{"compound": "Rb4Ga2S5", "space_group": "P-1", "method": "r2SCAN+rVV10", "m*h (8° off [10−1]) [mₑ]": 3.7, "m*h (15° off [101]) [mₑ]": 11, "hole effective mass mh* at 7° from the b* axis [mₑ]": 47}
{"compound": "SbN2F5", "space_group": "Immm", "system": "(001) surface plane, terminated by 2 F, with SbN2F beneath, from the bulk band edges", "method": "hybrid DFT (HSE06)", "VBM depth below vacuum [eV]": 11.8}
{"compound": "Sc2Pd4Zn3", "space_group": "C2/m", "method": "DFT (r2SCAN)", "plasma frequency ωp [eV]": 4.11, "√⟨v_F²⟩ [×10⁵ m/s]": 5.39, "resistivity–mean free path product (ρλ) [×10⁻¹⁶ Ω m²]": 16.4, "ωp,min [eV]": 3.29, "plasma frequency along the direction where it is highest [eV]": 4.61, "ρ × λ (best axis) [×10⁻¹⁶ Ω m²]": 12.8}
{"compound": "In0.8125Ga0.1875As0.5625P0.4375/In0.375Al0.625As heterostructure, (001) orientation, at the in-plane lattice constant of InP", "method": "HSE06 with spin–orbit coupling", "conduction band step from the first layer to the second layer [eV]": 0.595, "valence band step from the second layer to the first layer [eV]": 0.136, "calculated bandgap of the first layer [eV]": 0.880, "calculated bandgap of the second layer [eV]": 1.611}
{"compound": "Ag3Cu2Al3", "space_group": "P3m1", "method": "PET-MAD-S 1.6 (machine-learned potential)", "single-crystal elastic constant C44 [GPa]": 34.74, "VRH Poisson's ratio": 0.341, "polycrystalline longitudinal sound velocity [km/s]": 4.561, "transverse sound velocity vt of the polycrystalline aggregate [km/s]": 2.242, "Debye temperature from elastic constants [K]": 301.8}
{"compound": "AlBN2", "space_group": "Cm", "system": "under an applied pressure of 1.5 GPa", "method": "HSE06+BSE", "EB of the lowest-lying direct exciton [eV]": 0.401, "energy of the lowest optically active exciton [eV]": 4.424, "589 nm refractive index with excitonic contributions included": 2.326}
{"compound": "MgIn2HfO6", "space_group": "R3", "method": "DFT (r2SCAN)", "remark": "signs depend on the cell's orientation", "SHG tensor component d11 [pm/V]": 1.83, "SHG tensor component d22 [pm/V]": 1.66, "SHG tensor component d33 [pm/V]": -1.41, "SHG tensor component d31 [pm/V]": 0.20}
{"compound": "SrSn2Bi2", "space_group": "P21/m", "method": "r2SCAN+rVV10", "plasma frequency ωp [eV]": 3.09, "√⟨v_F²⟩ [×10⁵ m/s]": 5.46, "resistivity–mean free path product (ρλ) [×10⁻¹⁶ Ω m²]": 30.4, "ωp,min [eV]": 2.32, "plasma frequency along the direction where it is highest [eV]": 3.80, "ρ × λ (best axis) [×10⁻¹⁶ Ω m²]": 21.9}
{"compound": "BaCa2LaNi", "space_group": "P4/mmm", "method": "DFT (r2SCAN)", "electric field gradient Vzz at Ba [×10²¹ V/m²]": 1.71, "ηQ(Ba)": 0.00, "magnitude of CQ(Ba) [MHz]": 9.75, "highest-frequency Ba NQR line [MHz]": 4.87, "electric field gradient Vzz at Ca [×10²¹ V/m²]": -4.69, "ηQ(Ca)": 0.16}
{"compound": "RbBeI3", "space_group": "C2/m", "method": "hybrid DFT (HSE06)", "calculated E_gap [eV]": 5.0}
{"compound": "Rb3Sc2Cl9", "space_group": "R-3c", "method": "hybrid DFT (HSE06)", "calculated E_gap [eV]": 5.3}
{"compound": "CdSb", "space_group": "Pbca", "method": "DFT (r2SCAN)", "isotropic shear modulus [GPa]": 21.6, "tensile modulus (isotropic) [GPa]": 56.2, "Poisson coefficient ν in the isotropic approximation": 0.297, "single-crystal elastic constant C11 [GPa]": 68.9, "single-crystal elastic constant C12 [GPa]": 34.6, "single-crystal elastic constant C13 [GPa]": 29.9}
{"compound": "GdCd2", "space_group": "P6/mmm", "system": "(11-20) surface, 7.4 Å film", "method": "DFT-PBEsol", "work function Φ [eV]": 3.9}
{"compound": "chalcopyrite MgSiAs2", "system": "shear strain of +0.75% between the [100] and [001] directions", "method": "SCAN", "energy at which optical absorption first reaches 10 per micrometre [eV]": 2.619, "reflectance at 589 nm [%]": 31.28, "real refractive index (589 nm)": 3.538, "extinction coefficient at 589 nm": 0.011, "real refractive index (193 nm)": 1.610, "extinction coefficient at 193 nm": 2.451}
{"compound": "Co7Pd4Ni3", "space_group": "P3m1", "system": "Pt replacing Pd (Pt_Pd) (site 4 of 4), Pt doping level: 8.33%", "method": "DFT-PBEsol", "remark": "doubtful: differences from other cells or methods may come from unequal k-meshes, smearings or other settings", "total magnetic moment per cell [μ_B]": 44.43}
{"compound": "NbSn2", "space_group": "I4/mcm", "system": "(101) surface, 4.3 Å film", "method": "DFT-PBEsol", "electronic density of states near the Fermi level (within about 0.2 eV) [states/eV per atom]": 0.654}
{"compound": "Pt2TiO6", "space_group": "P42/mnm", "method": "r2SCAN+U", "atomic volume [A^3/atom]": 11}
{"compound": "melt-quenched amorphous B2O3-SiO2-Na2O (molar ratio 57.4:36.1:6.6)", "method": "DFT (r2SCAN)", "remark": "a learned potential made the glass", "static relative permittivity εr": 4.209}
{"compound": "Cu2ZnMnTe4", "space_group": "I-42m", "system": "T = 300 K", "method": "r2SCAN+rVV10", "median mean free path of heat carriers [nm]": 64, "median heat-carrier speed [km/s]": 1.5, "median lifetime of heat-carrying phonons [ps]": 42}
{"compound": "Y2Si3", "space_group": "Imm2", "method": "DFT (r2SCAN)", "ε2^inter(3 eV)": 15, "ε2^inter(5 eV)": 10}
{"compound": "SnSi3", "space_group": "Pmmn", "system": "-0.75% biaxial strain in the (010) plane", "method": "DFT-PBEsol", "strain energy [meV atom⁻¹]": 1.402, "average of the two in-plane principal stresses (tension taken as positive) [GPa]": -1.224}
{"compound": "C11H7ClO3", "space_group": "P-1", "method": "hybrid DFT (HSE06)", "calculated minimum direct band gap [eV]": 3.90, "bandgap calculated with spin–orbit coupling (SOC) [eV]": 3.87}
{"compound": "melt-quenched amorphous SiO2-MgO-P2O5 (molar ratio 64.8:23.5:11.7)", "method": "r2SCAN+rVV10", "remark": "a learned potential made the glass", "mass per unit volume [g/cm³]": 2.47}
{"compound": "P2TeSe6", "space_group": "R3", "method": "r2SCAN and r2SCAN+rVV10", "ε(0)": 22}